First-principles data

[r2SCAN+rVV10] Ni2Si(101)/CsO(010) junction (remark: this method failed a lab check: work of separation): interfacial work of separation = 1.29 J/m2
[DFT (r2SCAN)] Zr2HfN3 (P-3m1): ωp (E ∥ a) = 8.3 eV, c-axis plasma frequency = 7.9 eV
[r2SCAN with HSE06 band edges] ErMoO4F (P21/c), O on F's site, in the growth that favours it most: E_f(q = +3, EF = E_VBM) = -1.40 eV, E_f(q = +2, EF = E_VBM) = -1.01 eV, E_f(q = 0, EF = E_VBM) = 1.75 eV, E_f(q = -1, EF = E_VBM) = 3.96 eV
[DFT (r2SCAN)] PdLa2SiO6 (P21/c): volumetric mass density = 6.10 g/cm3, decomposition energy ΔEd (compound minus competing phases) = 36 meV/atom, atomisation energy per atom = 6.33 eV atom⁻¹
[r2SCAN with HSE06 band edges] Hf2N2S (Immm), interstitial N: zero-phonon line for electron capture in charge state 0 = 2.18 eV, reorganization energy for electron capture by the q = 0 defect = 0.55 eV, average phonon energy for electron capture in charge state 0 = 64 meV, lower bound on the HR factor for electron capture at charge 0 = 8.5, classical barrier height Eb for radiationless electron capture at defect charge 0 = 1.22 eV, PL band maximum ħω_max for radiative capture of a CBM electron in charge state 0 = 1.63 eV
[hybrid DFT (HSE06)] Co3AgCu4 (Cm) (remark: doubtful: the cells may be in different spin or electronic states, so their differences needn't come from the stated change): total magnetic moment per atom = 0.76 μ_B/atom
[r2SCAN+rVV10] F-43m AlP(100) on P4/nmm CaHCl(001): interfacial work of separation = 0.57 J/m2, shortest interatomic distance across the interface = 2.59 Å, interface dipole potential = 0.92 eV
[r2SCAN+rVV10] C2H10N2Nd2O16S4 (P-1): m*e (∥ layers) = 3.0 m₀, electron density-of-states effective mass = 4.5 m₀, effective density of states at the conduction band edge at room temperature = 2.4e+20 cm⁻³, gap to the next-higher conduction band = 0.16 eV, hole mass = 14 m₀, hole effective mass parallel to the layers = 12 m₀
[r2SCAN, of the electrons alone, at long wavelengths] Ca4SbBr5 (I41/amd): index of refraction (n) = 1.996, linear birefringence = 0.041
[DFT (r2SCAN)] Cr3Si-type V3Ge(110), a half-occupied layer of Ge termination above V: outward relaxation of surface Ge atoms relative to the slab center = -0.10 Å
[DFT (r2SCAN)] Ag2Lu (I4/mmm): interband contribution to ε2 at 3 eV = 11, interband contribution to ε2 at 5 eV = 5.9
[r2SCAN+rVV10 with HSE06 band edges] AlN(10-10)/K2PtS2(011) heterojunction: hole barrier from AlN into K2PtS2 = -1.17 eV, electron barrier from K2PtS2 into AlN = 2.07 eV
[DFT (r2SCAN)] Mn3Sb2 (R-3m): mean Mn Bader volume = 13.5 Å³, mean Sb Bader volume = 28.5 Å³
[r2SCAN+rVV10] Ta2NbSe2S4 (P3m1): Js = 0.14 T, spin polarisation P(EF) = -39 %
[r2SCAN+rVV10] Rb3Pm3PaS8 (R-3m): effective mass of electrons in the (001) plane = 0.75 m₀, electron effective mass me* along the c direction = 0.93 m₀
[r2SCAN+rVV10] C4H10N4Si (P21): electron m* (∥ b) = 5.5 m₀, me* at 8° from [101] = 33 m₀
[r2SCAN+U] Cr4CdCuO8 (I-4m2): Vzz(Cr) = -1.77 ×10²¹ V/m², ηQ(Cr) = 0.30, magnitude of the Cr quadrupole coupling constant = 6.40 MHz, max. NQR freq. (Cr) = 3.25 MHz
[r2SCAN shifted to the HSE06 gap + spin-orbit coupling] ZrNa2I6 (R-3): static refractive index n(0) = 2.17, high-frequency dielectric constant = 4.71, n(589 nm) = 2.41, static electronic birefringence = 0.026, birefringence (λ = 589 nm) = 0.064, threshold energy for direct absorption of 1 per micrometer = 2.46 eV
[DFT (r2SCAN)] RuLa2N3(103) (Immm): work function Φ = 3.53 eV
[DFT (r2SCAN)] VCuAgO4 (I-4): vibrational Helmholtz free energy at 50 K = 61 meV/atom, vibrational Helmholtz free energy at 100 K = 58 meV/atom, vibrational Helmholtz free energy at 200 K = 44 meV/atom, vibrational Helmholtz free energy at 298 K = 21 meV/atom, vibrational Helmholtz free energy at 600 K = -83 meV/atom, vibrational Helmholtz free energy at 1000 K = -278 meV/atom
[r2SCAN+U] Ce2CsCl6 (P-31m): hull distance = 47 meV/atom, volumetric mass density = 2.86 g/cm3
[DFT (r2SCAN)] GaVTi2(001) (Cmcm): surface energy per unit area = 2.03 J/m2
[DFT (r2SCAN)] AuCo2MnN (P4/mmm): Vzz(Mn) = -5.18 ×10²¹ V/m², ηQ(Mn) = 0.00, magnitude of the Mn quadrupole coupling constant = 41.3 MHz, max. NQR freq. (Mn) = 12.4 MHz, Vzz(Co) = 4.11 ×10²¹ V/m²
[DFT (r2SCAN)] Sc2ZrNi2 (C2/m): largest atom-resolved magnetic moment = 0.11 Bohr magnetons, Js = 0.05 T, modulus of the electron spin polarization P(EF) = 14 %